Simulation summary

formula; symmetry; case; functional; remark; result
rhombohedral CaNdNi6; R3m; -; r²SCAN; -; ΔE_f -0.20 eV per atom
Ge/AlGaAs (Al fraction 0.25) on a (110) Ge substrate; -; -; HSE06+SOC; -; "valence band offset (Ge relative to Al0.25Ga0.75As) 0.737 eV; calculated E_g(Ge) 0.716 eV; calculated E_g(Al0.25Ga0.75As) 1.63 eV"
HoMnO3; P63cm; -; r2SCAN+U shifted to the HSE06 gap; 4f levels left out; "calculated absorption onset energy minus bandgap 0.01 eV; energy at which direct absorption first reaches 10 per micrometre 4.00 eV; optical absorption coefficient for vertical transitions at a wavelength of 589 nm 0.00 per μm; theoretical maximum power conversion efficiency of a 0.5 μm thick solar cell from direct absorption 10.0 %"
hexagonal CaLa2Ag6; P6/mmm; -; r²SCAN; -; "unscreened Drude plasma energy 4.26 eV; smallest eigenvalue of the unscreened plasma frequency tensor 3.76 eV; lowest plasmon energy 9.86 eV; plasmonic quality factor −ε_1/ε_2 at 633 nm 0.98; fraction of incident sunlight absorbed by an opaque specimen 33 %; daylight transmission at 10 nm thickness 42 %"
monoclinic In2Ga4Te3S3; Cm; under +6.75% shear between [010] and [001]; r2SCAN+D3(BJ); -; calculated band gap 1.50 eV
orthorhombic HfSn2GeO8; Cmmm; -; PBEsol; -; volume 11.5 Å³ per atom
Fm-3m TiN(100) on R-3m NaRhO2(10-14); -; -; r2SCAN+rVV10; -; "minimum interfacial distance 2.07 Å; dipole potential step across the interface 0.628 eV"
rhombohedral MgAgIn2; R-3m; -; r²SCAN; -; "principal component of the electric field gradient at the indium site -11.7 ×10²¹ V/m²; indium electric field gradient (EFG) asymmetry parameter 0.00; magnitude of e²qQ/h at the In site 218 MHz; highest zero-field quadrupole resonance frequency of the In nuclei 36.4 MHz"
BaPbTiNbO6; I4/mmm; at 1.5 GPa; PBEsol+DMFT; -; "long-time d-shell moment in the paramagnet (maximum over sites) 0.159 Bohr magnetons; largest instantaneous d-electron local moment 1.453 Bohr magnetons; quasiparticle mass enhancement 1/Z 1.221"
Ag2SnGeS4; Pmn21; Sb on Sn's site, in the growth that favours it most; r2SCAN with HSE06 band edges; -; "formation energy at the VBM for charge state +1 -0.37 eV; formation energy at the VBM for charge state 0 0.96 eV; formation energy at the VBM for charge state -1 2.45 eV"
NaCuSe; P-6m2; -; PBEsol; -; K_0 45 GPa
orthorhombic LiTlPtO4; Imma; -; r²SCAN; -; ΔE_f -1.05 eV per atom
KMg4Sb3; P4/mmm; -; r2SCAN+rVV10 shifted to the HSE06 gap; -; "calculated absorption onset energy minus bandgap 0.65 eV; energy at which direct absorption first reaches 10 per micrometre 2.66 eV; optical absorption coefficient for vertical transitions at a wavelength of 589 nm 0.86 per μm; theoretical maximum power conversion efficiency of a 0.5 μm thick solar cell from direct absorption 12.9 %"
NbPdPt; Cmcm; -; r²SCAN; -; K_0 237 GPa
orthorhombic SrNpO3; Imma; -; r²SCAN; -; "calculated E_g (direct) 1.50 eV; calculated energy gap including spin-orbit interaction 1.26 eV"
brownmillerite Sr2In2O5; -; under uniaxial strain of -0.8% in the [100] direction; r2SCAN+D3(BJ)+SOC; -; calculated minimum direct band gap 1.508 eV